| formula | space group | case | theory | remark | result |
|---|---|---|---|---|---|
| monolayer HfS2 on Bi(0001) | - | - | r²SCAN+rVV10 | - | unrelaxed work of separation 0.295 J/m²; spacing 3.158 Å; work function of the contact 4.220 eV; change of vacuum level on adding the sheet 0.857 eV |
| C12H8CuN2O4 | C2/c | - | r²SCAN+rVV10 | - | calculated least direct gap 1.79 eV |
| Co6NiTi | Fm-3m | - | r²SCAN, with independent particles | - | film's extinction coefficient k at 365 nm 3.10; film's refractive index n at 365 nm 2.44 |
| LaPPd3 | Aea2 | - | r2SCAN | - | resistivity times mean free path along worst axis 63.3 ×10⁻¹⁶ Ω m² |
| CoMgNi | Cmcm | - | r2SCAN | - | net magnetic moment 0.7 μB per atom |
| Al6F21NaRb2 | C2 | Rb-site Ba | r²SCAN with HSE06 band edges | further charges may be stable; By its imaginary polar vibration the perfect crystal would distort at 0 K, and these numbers are for the undistorted form | zero phonon line (hole capture at charge 0) 8.31 eV; relaxation energy (hole capture at charge 0) 1.17 eV; mean phonon energy (hole capture at charge 0) 49 meV; lower bound on the Huang Rhys factor (hole capture at charge 0) 24.0; classical barrier to nonradiative capture (hole capture at charge 0) 10.93 eV; emission peak if radiative (hole capture at charge 0) 7.14 eV |
| LaYPd4Ga2 | P-6m2 | - | r2SCAN | - | field gradient Vzz (Ga) 10.1 ×10²¹ V/m²; field gradient's asymmetry (Ga) 0.00; quadrupole coupling size (Ga) 41.8 MHz; highest NQR line (Ga) 20.9 MHz |
| S2Ta3 | Aem2 | - | r2SCAN | metallic, and in good metals electrons carry most of the heat | bulk over shear modulus 1.69; longitudinal sound speed 4.57 km/s; transverse sound speed 2.63 km/s; mean sound speed 2.92 km/s; Debye temperature 330 K; minimum lattice thermal conductivity 0.79 W/(m K) |
| Al0.933V0.067Sb | F-43m | random-alloy phase | r²SCAN+rVV10 | - | mixing energy 1.1 meV/atom; interaction parameter 0.036 eV per shared site; net spin moment 0.07 μB/atom; density 4.27 g/cm³; volume above Vegard's law 0.1 % |
| Cl12Rb4RhTe | P4/mmm | - | r2SCAN | - | mean spins with what they induce (Rh) 0.77 μB |
| Cs2Ni3S4 | P63/mmc | self-trapped hole | r²SCAN+rVV10 | - | trapping energy 0.08 eV; level above valence band 0.31 eV; distortion energy 0.23 eV |
| zinc-blende InAs | F-43m | Sr on In's site, in the growth that favours it most | r²SCAN+rVV10 with HSE06 band edges | - | formation energy with Fermi level at valence band top (charge +1) 2.27 eV; formation energy with Fermi level at valence band top (charge 0) 2.25 eV; formation energy with Fermi level at valence band top (charge -1) 2.62 eV |
| AuBr2Rb | R-3m | - | r²SCAN+rVV10 | - | mean Bader charge (Rb) 0.86 e; mean Bader charge (Au) 0.16 e; mean Bader charge (Br) -0.51 e |
| AuCuIn | Imma | - | r2SCAN | - | states at Fermi level with spin-orbit coupling 0.28 per eV per atom |
| HfO5Y2 | Cmcm | - | PBEsol | - | hole mass (harmonic mean over directions) 1.635 m_e |
| GeLaNRu2Si | I4mm | - | r2SCAN | - | density 7.554 g/cm³; mean distance to the nearest neighbour 2.153 Å; mean distance from Si to its nearest neighbour 1.736 Å; mean distance from Ge to its nearest neighbour 1.865 Å |
| Ca2Pd6Si3 | P-62m | - | r2SCAN | - | nearest neighbours (Pd–Si) 2.38 Å; nearest neighbours (Ca–Pd) 2.97 Å |
| Ag5Co | Cmmm | - | PBEsol | not the ground state | lowest optical phonon at the zone centre (negative if imaginary) 103.6 cm⁻¹ |
| CaCuZn11 | C2/m | - | r2SCAN | - | states at the Fermi level per eV per atom of its element (Ca 3d) 0.83; states at the Fermi level per eV per atom of its element (Cu 3d) 0.098; states at the Fermi level per eV per atom of its element (Zn 3d) 0.008 |
| HNaS3 | P2_1 | - | r2SCAN | - | nearest neighbours (H–S) 1.41 Å; nearest neighbours (S–S) 2.07 Å; nearest neighbours (Na–S) 2.84 Å |
| InMn3Pd12 | P4/mmm | - | r2SCAN | - | states at the Fermi level 0.83 per eV per atom |
| N4OS2Ta2Th2 | I4/mmm | - | r2SCAN | - | volume 17 Å³ per atom |
| CuGa3P2Se2 | P-4m2 | - | r2SCAN | signs depend on the cell's orientation | piezoelectric stress coefficient (e15) -0.07 C/m²; piezoelectric stress coefficient (e31) -0.07 C/m² |
| Bi2Pb2STe4 | P-3m1 | - | r²SCAN's bands fitted to HSE06's (with spin-orbit coupling) | - | band gap of the bands used, in HSE06 with spin-orbit coupling 0.16 eV |
| AsInLi4O6 | C2 | antisite In on the As sublattice, growth conditions giving the lowest defect formation energy | r²SCAN with HSE06 band edges | - | formation energy with Fermi level at valence band top (charge 0) 2.71 eV; formation energy with Fermi level at valence band top (charge -1) 3.02 eV; formation energy with Fermi level at valence band top (charge -2) 4.62 eV |
| C10H18O4Pb | P-1 | conduction electrons | r²SCAN + SOC | The electrons are so heavy that they may hop rather than move in bands, which the calculation assumes | Seebeck coefficient at 600 K (doping 1e+18 per cm³) -702 μV/K; Seebeck coefficient at 600 K (doping 1e+19 per cm³) -504 μV/K; Seebeck coefficient at 600 K (doping 1e+20 per cm³) -305 μV/K; Seebeck coefficient at 600 K (doping 1e+21 per cm³) -103 μV/K |
| Ru3Ti2Y | P4/mmm | - | r2SCAN | - | mean Bader basin volume (Y) 13.9 Å³; mean Bader basin volume (Ti) 9.4 Å³; mean Bader basin volume (Ru) 21.2 Å³ |
| Al3PtSc2 | R-3m | - | r2SCAN | - | unscreened plasma energy of free electrons 4.36 eV; least unscreened plasma energy over polarisations 4.12 eV; lowest plasmon 16.35 eV; plasmonic quality −ε1/ε2 at 633 nm 0.37; sunlight absorbed by an opaque piece 39 %; daylight through a 10 nm film 30 % |
| Co2Rh | I4/mmm | (116) facet | r2SCAN | - | work function 4.6 eV |
| CsZnF3 | Pm-3m | - | LDA | doubtful: it includes the strain energy of another functional's geometry | formation energy -2.9 eV per atom |
| Hf2Ga2Al | Fdd2 | (100) surface, 4.7 Å film | PBEsol | - | work function 4.2 eV |
| clinohedrite (CaZnSiO4·H2O) | - | - | r2SCAN | - | bulk over shear modulus 2.08; longitudinal sound speed 6.88 km/s; transverse sound speed 3.72 km/s; mean sound speed 4.15 km/s; Debye temperature 562 K; minimum lattice thermal conductivity 1.6 W/(m K) |